DFT results

According to HSE06, the (Si<sub>Y</sub>–Ca<sub>Y</sub>) defect complex in cubic Y<sub>2</sub>O<sub>3</sub> (Ia-3) has a μ<sub>spin</sub>(q = +1) of 1 μ_B, a μ<sub>spin</sub>(q = 0) of 0 μ_B and a μ<sub>spin</sub>(q = -2) of 0 μ_B. According to HSE06, a vacancy of Ca next to a vacancy of F in CaF2 (Fm-3m) (remark: the host may rearrange around v_Ca–v_F(+1)) has a μ<sub>spin</sub>(q = +1) of 0 μ_B. At the HSE06 level, the (V<sub>Si</sub>–C<sub>Si</sub>) defect complex in c-Si (remark: another spin is within 0.1 eV) shows a μ<sub>spin</sub>(q = 0) of 0 μ_B and a μ<sub>spin</sub>(q = -2) of 0 μ_B. At the HSE06 level, Al on Ga's site next to a vacancy of O in beta-Ga2O3 (C2/m) shows a μ<sub>spin</sub>(q = 0) of 0 μ_B. According to HSE06, a Ti<sub>Mg</sub> center in rocksalt MgO has a μ<sub>spin</sub>(q = +2) of 0 μ_B, a μ<sub>spin</sub>(q = +1) of 1 μ_B and a μ<sub>spin</sub>(q = 0) of 2 μ_B. At the HSE06 level, a vacancy of N next to interstitial H in h-BN (P63/mmc) shows a μ<sub>spin</sub>(q = +2) of 0 μ_B, a μ<sub>spin</sub>(q = 0) of 0 μ_B and a μ<sub>spin</sub>(q = -1) of 1 μ_B. At the HSE06 level, a C<sub>Ga</sub> center in wurtzite GaN shows a μ<sub>spin</sub>(q = +2) of 1 μ_B and a μ<sub>spin</sub>(q = +1) of 0 μ_B. According to HSE06, the (H<sub>i</sub>–Zn<sub>In</sub>) defect complex in bixbyite In<sub>2</sub>O<sub>3</sub> has a μ<sub>spin</sub>(q = +1) of 1 μ_B and a μ<sub>spin</sub>(q = 0) of 0 μ_B. At the HSE06 level, a C monovacancy next to a vanadium dopant on a Si site in 4H-SiC shows a μ<sub>spin</sub>(q = +2) of 1 μ_B, a μ<sub>spin</sub>(q = +1) of 2 μ_B, a μ<sub>spin</sub>(q = -1) of 0 μ_B and a μ<sub>spin</sub>(q = -2) of 1 μ_B. According to HSE06, the (Mg<sub>Hf</sub>–Mg<sub>Hf</sub>) defect complex in monoclinic HfO<sub>2</sub> has a μ<sub>spin</sub>(q = -2) of 0 μ_B. At the HSE06 level, the (Mg<sub>Zr</sub>–Mg<sub>Zr</sub>) defect complex in baddeleyite (ZrO<sub>2</sub>) (remark: the host may rearrange around Mg_Zr–Mg_Zr(0)) shows a μ<sub>spin</sub>(q = 0) of 0 μ_B. At the HSE06 level, a vacancy of Zn next to interstitial H in ZnTe (F-43m) shows a μ<sub>spin</sub>(q = 0) of 1 μ_B and a μ<sub>spin</sub>(q = -1) of 0 μ_B.